Compound & Space group & Theory & Remark & Result \\
\hline
Sc2Al2C3 & R-3m & r²SCANh & - & magnetic moment 0.00 μB/formula unit \\
MgZr3Sb5 & P63/mcm & r2SCAN & - & magnetic moment 0.00 μB per formula unit \\
tetragonal AuNdSb2 & P4/nmm & HSE06 & doubtful: the run may have ended in a false, metastable or unconverged electronic or spin state; other calculations of this phase find no net moment & net moment per formula unit 3.30 μB \\
tetragonal RuLaBa2S2O4 & I4/mmm & r2SCAN & not the ground state & total magnetization per formula unit 3.0 μB \\
tetragonal V4Rh4Si6Ge & I4/mmm & PBE & - & total spin moment 0.00 μB/formula unit \\
L12 Ni3Cu & - & WC & doubtful & total magnetic moment 1.51 μB per formula unit \\
tetragonal TiTl2NaF6 & I4/mmm & r²SCAN+U & - & total spin moment 1.0 μB/formula unit \\
rhombohedral Mo3ZnN6 & R3m & r2SCAN & - & net moment per formula unit 0.00 μB \\
Li2Ni5Si & P4/mmm & r2SCAN & the magnetic order is undecided & total magnetic moment 0.00 μB/formula unit \\
Na4Al3Ge3O12I & P-43n & r2SCAN & - & magnetic moment 0.00 μB/formula unit \\
cubic CrLiO2 & Fd-3m & r²SCAN+U & - & total magnetization per formula unit 0.00 μB \\
hexagonal Rh3SmB2 & P6/mmm & PBE & 4f moments left out & net moment per formula unit 0.00 μB \\
orthorhombic GaCsBr4 & Pnma & r2SCAN & - & total magnetic moment 0.00 μB per formula unit \\
orthorhombic Co2RbF7 & Cmmm & r2SCAN & - & magnetic moment per formula unit 0.00 μB \\
Heusler AlTiCo2 & Fm-3m & r2SCAN & - & net moment 0.00 μB/formula unit \\
rhombohedral ZnCdSe2 & R3m & optB86b-vdW & - & magnetic moment 0.00 μB per formula unit \\